1. hexagonal BN, defect pair of a nitrogen antisite on the boron site and a beryllium-for-boron substitution (N_B–Be_B): DFT-HSE06 (remark: shallow levels aren't counted) highest stable charge 1 e, lowest stable charge -1 e
2. monoclinic Cs2K(CO3)F [No. 5]: DFT-r2SCAN net moment 0.00 μB per atom
3. hexagonal La3CoWO6S3 [No. 176]: DFT-r2SCAN energy above hull 0.0 meV/atom, cohesive energy 6.29 eV/atom, density 6.69 g/cm³, formation energy with spin-orbit coupling -2.683 eV/atom
4. YMgScSe4 [Imma]: r²SCAN+rVV10 shifted to the HSE06 gap computed onset above band gap 0.55 eV, onset of direct absorption at 10 per μm 3.19 eV, direct absorption at 589 nm 0.022 per μm, efficiency of an ideal solar cell 0.5 μm thick by direct absorption 9.2 %
5. rhombohedral TeSe2 [No. 166], holes: HSE06 with spin–orbit coupling highest power factor over relaxation time (300 K) 17 ×10¹⁰ W/(m K² s), highest power factor over relaxation time (600 K) 34 ×10¹⁰ W/(m K² s), highest power factor over relaxation time (900 K) 55 ×10¹⁰ W/(m K² s)
6. Fe67B25P8 metallic glass: DFT-r2SCAN (remark: a learned potential made the glass) density 6.98 g/cm³
7. NiTaO4 [I41md]: r²SCAN+U magnetisation 0.18 T
8. monoclinic Li3Y2ScSe6 [No. 12]: DFT-r2SCAN energy above hull 6 meV/atom, cohesive energy 4.59 eV/atom, density 4.44 g/cm³
9. tetragonal Sr2Pd4CuSb3 [No. 115], (Cu_Pd + Pd_Cu) defect complex, charge: 0: DFT-r2SCAN energy to exchange two nearby atoms 0.29 eV
10. orthorhombic HfSi(001)/cubic CeO2(111) junction: r²SCAN+rVV10 shortest distance across 1.73 Å, interface dipole -0.70 eV
11. HfZrO4 [No. 4]: DFT-HSE06 computed least direct gap 5.85 eV, computed band gap with spin-orbit coupling 5.68 eV, computed least direct gap with spin-orbit coupling 5.84 eV
12. rhombohedral AgAu3Sn3 [No. 148]: DFT-r2SCAN energy of formation -0.06 eV per atom
13. trigonal TlCaNdCl6 [No. 163]: r²SCAN+rVV10 distance to the next valence band 0.31 eV
14. ZrMn2O6 [P-31m], at 5 GPa: DFT-PBEsol (remark: not the ground state) lowest optical phonon at the zone centre (negative if imaginary) 201.0 cm⁻¹
15. triclinic Pd7PtCu4 [No. 2]: DFT-r2SCAN mean Bader charge (Pd) -0.11 e, mean Bader charge (Pt) -0.30 e, mean Bader charge (Cu) 0.27 e
16. tetragonal TeO2(101)/orthorhombic Si2N2O(010): r²SCAN+rVV10 with HSE06 band edges valence offset (film less substrate) 0.90 eV, conduction offset (film less substrate) -1.62 eV
17. hexagonal CoAuS2 [No. 194]: HSE06 with spin–orbit coupling undoped Seebeck coefficient (a, 600 K) -111 μV/K, undoped Seebeck coefficient (a, 900 K) -78 μV/K
18. Na2Cr2PaS6 [C2/m]: DFT-r2SCAN states at the Fermi level per eV per atom of its element (Cr 3d) 0.82, states at the Fermi level per eV per atom of its element (Pa 6d) 0.082, states at the Fermi level per eV per atom of its element (Pa 5f) 1.55, states at the Fermi level per eV per atom of its element (S 3p) 0.12
19. tetragonal Sc2ZrSi2 [No. 127]: DFT-r2SCAN unscreened plasma energy of free electrons 2.83 eV, least unscreened plasma energy over polarisations 2.73 eV, lowest plasmon 16.21 eV, sunlight absorbed by an opaque piece 48 %, daylight through a 10 nm film 32 %, width of hyperbolic range 0.00 eV
20. tetragonal WRh4Al3 [No. 139]: PET-OMat-S (machine-learned potential) lowest optical phonon at the zone centre (negative if imaginary) 78.70 cm⁻¹
21. monoclinic Mg18Hg17ZnS36 [No. 5]: r²SCANh net moment 0.00 μB per atom
22. orthorhombic NiCoF4 [No. 65], calculated at 300 K: r²SCAN+U lattice thermal conductivity 13 W/(m K), isotopically pure lattice thermal conductivity 13 W/(m K), lattice thermal conductivity in 100 nm grains 9.6 W/(m K), lattice thermal diffusivity 4.2 mm²/s, isochoric heat capacity 3.07 MJ/(m³ K), heat capacity weighted anharmonic linewidth percent of frequency 1.8
23. tetragonal Sc2Pt9Au [No. 123]: DFT-r2SCAN mean Bader charge (Sc) 1.71 e, mean Bader charge (Pt) -0.38 e, mean Bader charge (Au) 0.01 e
24. monoclinic Yb2CoRhO6 [No. 12]: r²SCAN+U electron density of states mass 35 m_e, effective density of conduction states at 300 K 5.2e+21 per cm³, distance to the next conduction band of its spin 0.00 eV, hole mass 5.0 m_e, hole density of states mass 8.0 m_e, effective density of valence states at 300 K 5.7e+20 per cm³